Calculated properties

| compound | symmetry | system | method | remark | result |
|---|---|---|---|---|---|
| TaNbAg3 | Cmcm, no. 63 | - | DFT (r2SCAN) | - | lowest Γ-point phonon frequency excluding acoustic modes (imaginary reported as negative) 69.16 cm⁻¹ |
| Bi4V2O11 | Cm, no. 8 | - | DFT (r2SCAN) | signs depend on the cell's orientation | piezoelectric charge coefficient d11 -19.9 pC/N; piezoelectric charge coefficient d12 -5.5 pC/N; piezoelectric charge coefficient d13 -8.8 pC/N; piezoelectric charge coefficient d15 22.6 pC/N; piezoelectric charge coefficient d24 28.8 pC/N; piezoelectric charge coefficient d26 -14.3 pC/N |
| BaAgAs | P63/mmc, no. 194 | - | hybrid DFT (HSE06) | - | theoretical Eg (direct) 0.61 eV |
| MnFe6Si | Cmmm, no. 65 | - | DFT (r2SCAN) | - | distance between the nearest iron and silicon atoms 2.49 Å; distance between the nearest manganese and iron atoms 2.49 Å; first-neighbor distance r(Fe–Fe) 2.51 Å |
| MgTiN2 | R-3m, no. 166 | (11-20) facet, film thickness 4.5 Å | DFT-PBEsol | - | CBM depth below vacuum 3.9 eV |
| Cu2HgGeTe2Se2 | Fmm2, no. 42 | - | r2SCAN+rVV10 | - | ΔEf -0.2 eV atom⁻¹ |
| Ca2Au3GaAl4 | P-4m2, no. 115 | (100) facet, terminated by CaAu2Al2 over CaAuGaAl2 | DFT (r2SCAN) | - | work function 4.0 eV |
| VMnGa | I4mm, no. 107 | ε_[001] = +0.75%, uniaxial | hybrid DFT (HSE06) | - | theoretical E_gap 0.0 eV |